r²SCAN predicts that Ni10Au2In3Bi (Pmmm, No. 47) has a cell volume V (16 atoms) of 222.0 Å³ and a volume per atom of 13.88 Å³.